{"compound": "Cs2RuCl2Br4", "space_group": "I4/mmm", "method": "r2SCAN", "formation enthalpy [eV/atom]": -1.4}
{"compound": "Cr2WNi9", "space_group": "P-3m1", "method": "PBEsol", "atomic volume [Å³/atom]": 11}
{"compound": "RbVO(P2O7)", "space_group": "P2_1/c", "method": "r2SCAN", "average Bader charge of Rb [e]": 0.92, "average Bader charge of V [e]": 2.39, "average Bader charge of P [e]": 3.87, "average Bader charge of O [e]": -1.38}
{"compound": "tungsten molybdenum sulfide WMoS4", "space_group": "Amm2", "method": "rVV10", "lowest optical-branch frequency at the BZ center (negative for an imaginary mode) [cm⁻¹]": 141.3}
{"compound": "cementite (triiron carbide)", "method": "r2SCAN", "magnetisation μ_0M [T]": 2.11, "spin polarization P at the Fermi energy [%]": -42, "expt.": "saturation magnetisation = 1.24 T (cementite)"}
{"compound": "Hf4CoAuP2", "space_group": "Pm", "method": "r2SCAN", "Co-projected spin moment magnitude from a calculation with spin-orbit coupling [Bohr magnetons]": 0.30}
{"compound": "Ba5As2O2", "space_group": "Fmmm", "method": "r²SCAN+rVV10 shifted to the HSE06 gap", "computed E_onset − E_g [eV]": 0.15, "direct absorption onset at α = 10 μm⁻¹ [eV]": 2.05, "direct absorption coefficient at 589 nm [per μm]": 10, "photovoltaic efficiency limit of a 0.5 μm film from direct optical transitions [%]": 29.5}
{"compound": "WSi2 in contact with Si(001)", "method": "r²SCAN with HSE06 band edges", "electron barrier height [eV]": 0.612, "hole barrier height [eV]": 0.507, "expt.": "WSi2 on Si: Schottky barrier for electrons = 650 meV (n-type Si), Schottky barrier for holes = 0.43 eV (p-type Si)"}
{"compound": "strontium gold germanide Sr3Au4Ge4", "space_group": "Immm", "method": "r2SCAN", "formation enthalpy [eV/atom]": -0.6}
{"compound": "Cu2SBr2", "space_group": "C2/m", "method": "r2SCAN", "ratio of absorption cross-section to particle volume for a small sphere suspended in water at wavelengths of 400 to 700 nm [μm²/μm³]": 7.3, "ratio of absorption cross-section to particle volume for a small sphere suspended in water at wavelengths of 700 to 1350 nm [μm²/μm³]": 16}
{"compound": "MgAs2O4", "space_group": "P42/mbc", "system": "(100) surface", "method": "r2SCAN", "surface formation energy [J m⁻²]": 0.5}
{"compound": "CaZn4Al2", "space_group": "I4/mmm", "system": "(101) surface, 4.1 Å film", "method": "r2SCAN", "surface formation energy [J m⁻²]": 1.0}
{"compound": "NaCaSiO3(OH)", "space_group": "P2_1", "system": "Si interstitial (Si(i))", "method": "r²SCAN with HSE06 band edges", "charge-state transition level (4+/2+) referenced to the VBM [eV]": 2.99, "charge-state transition level (4+/2+) under the CBM [eV]": 3.30, "charge-state transition level (-/2-) referenced to the VBM [eV]": 5.47, "charge-state transition level (-/2-) under the CBM [eV]": 0.82}
{"compound": "zinc-blende cadmium(II) telluride", "space_group": "F-43m", "system": "As–H complex (As(Te)–H(i))", "method": "HSE06", "E_bind (energy released on pairing) for As(Te)′ + H(i)^{•} -> (As(Te)-H(i))^{×} [eV]": 1.15}
{"compound": "Ag4(SO4)Te", "space_group": "P2_13", "system": "mobile holes (h⁺)", "method": "HSE06+SOC", "remark": "The holes are so heavy that they may hop rather than move in bands, which the calculation assumes", "thermoelectric power at 300 K and a carrier density of 1e+18 cm⁻³ [uV/K]": 699, "thermoelectric power at 300 K and a carrier density of 1e+19 cm⁻³ [uV/K]": 500, "thermoelectric power at 300 K and a carrier density of 1e+20 cm⁻³ [uV/K]": 302, "thermoelectric power at 300 K and a carrier density of 1e+21 cm⁻³ [uV/K]": 108}
{"compound": "AgBi(SO4)2", "space_group": "R-3", "system": "negative charge carriers (e⁻)", "method": "HSE06+SOC", "thermoelectric power at 600 K and a carrier density of 1e+18 cm⁻³ [uV/K]": -683, "thermoelectric power at 600 K and a carrier density of 1e+19 cm⁻³ [uV/K]": -485, "thermoelectric power at 600 K and a carrier density of 1e+20 cm⁻³ [uV/K]": -289, "thermoelectric power at 600 K and a carrier density of 1e+21 cm⁻³ [uV/K]": -110}
{"compound": "KLuSe2", "space_group": "R-3m", "method": "r²SCAN+rVV10 shifted to the HSE06 gap", "direct absorption onset at α = 1 μm⁻¹ [eV]": 3.84, "computed E_onset − E_g [eV]": 1.06, "direct absorption onset at α = 10 μm⁻¹ [eV]": 3.89, "direct absorption coefficient at 589 nm [per μm]": 0.00, "photovoltaic efficiency limit of a 0.5 μm film from direct optical transitions [%]": 0.1}
{"compound": "ZrCoGe2", "space_group": "P4/nmm", "method": "PBEsol", "K_0 [GPa]": 140}
{"compound": "Sm5Tl3 intermetallic", "space_group": "I4/mcm", "method": "r2SCAN", "bulk modulus [GPa]": 50.3}
{"compound": "Cu2HfSe2S", "space_group": "C2/m", "method": "r2SCAN", "computed energy band gap [eV]": 0.8}
{"compound": "calcium silver zinc fluoride Ca2AgZnF8", "space_group": "P-1", "method": "r2SCAN", "elastic stiffness constant C44 [GPa]": 32.0, "elastic stiffness constant C55 [GPa]": 47.7, "elastic stiffness constant C66 [GPa]": 31.0, "elastic stiffness constant C14 [GPa]": -1.3, "elastic stiffness constant C15 [GPa]": -3.0, "elastic stiffness constant C16 [GPa]": -5.9}
{"compound": "tin niobate (SnNb2O6)", "space_group": "C2/c", "system": "Sn interstitial (Sn(i))", "method": "r²SCAN with HSE06 band edges", "remark": "further charges may be stable", "charge-state transition level (4+/2+) referenced to the VBM [eV]": 1.50, "charge-state transition level (4+/2+) under the CBM [eV]": 1.01}
{"compound": "CaRh4Sb2", "space_group": "P42/mnm", "method": "r2SCAN", "number of electrons in occupied 4d states per Rh atom": 8.5, "DOS-weighted average of E − E_F over occupied Rh 4d states [eV]": -2.59, "number of electrons in occupied 5s states per Sb atom": 1.5, "DOS-weighted average of E − E_F over occupied Sb 5s states [eV]": -10.63, "number of electrons in occupied 5p states per Sb atom": 3.4, "DOS-weighted average of E − E_F over occupied Sb 5p states [eV]": -4.25}
{"compound": "cesium copper scandium fluoride Cs2Cu3ScF12", "space_group": "C2/m", "method": "r2SCAN", "atomic volume [Å³/atom]": 16}